DFT results

Crystal  Symmetry  Functional  Remark  Magnetic moment [μB/formula unit]
Ni26Rh2Pt49Cd  P3  DFT-r2SCAN  -  0.73
CePdSbH  P3m1  DFT-r2SCAN  -  0.00
CsPd4S2  Cmmm  DFT-r2SCAN  -  0.00
CaScCF  R3m  DFT-r2SCAN  -  0.00
La2BiInN2  R3m  DFT-HSE06  -  0.00
Sr2Mg3HgBi4  C2/m  r²SCAN+rVV10  -  0.00
SrAgAs  P63/mmc  r²SCAN+rVV10  -  0.00
ScZrAl4  R-3m  DFT-r2SCAN  -  0.00
Ca2FeZnN  P4/mmm  DFT-r2SCAN  -  0.00
WMnBe  Cmcm  DFT-r2SCAN  -  0.00
LuTaOs4Sn2  P4/mmm  DFT-r2SCAN  -  0.00
α-NaVO2  -  r²SCAN+U  -  0.00
NaMn2H3O  I-4m2  DFT-r2SCAN  -  0.00
CrTa4Te4  Pbam  r²SCAN+rVV10  -  0.00
BaReOsP2  I-4m2  DFT-r2SCAN  -  0.00
TlCu15Zn8Ge8S32  P-4  r²SCANh  -  0.00
Pt3Ni2Al  Cmmm  HISS  another spin order may be lower  1.99
Li4NbCu3O8  C2/m  revPBE  -  0.00
L21 MnNi2Si  -  DFT-PBEsol  -  3.70
La2AlS  Cmcm  DFT-r2SCAN  -  0.00
monoclinic bismuth manganite  C2/c  r²SCAN+D4  -  4.0
YScO2(O2)  Cm  DFT-r2SCAN  -  0.00
Ni5Cu3Be4ZnAl  P4mm  DFT-r2SCAN  -  0.00
CaZn2Ge2  C2/m  DFT-r2SCAN  -  0.00
CdAu2SiO4  I-4  DFT-HSE06  -  0.00
YMn2C2  Fddd  DFT-r2SCAN  -  0.00
Mg3Cr3O8  R-3m  r²SCAN+U  -  8.00
Ti3WAu2  P4/mmm  DFT (LDA)  doubtful  0.00
TiAu3Zn2  P4/mmm  DFT (LDA)  -  0.00
orthorhombic lanthanum pentaphosphate  -  DFT-r2SCAN  -  0.00
Pd3Cu  P-3m1  DFT-r2SCAN  the magnetic order is undecided  0.47
Zr7Co2Pt2  Imm2  DFT-r2SCAN  -  0.00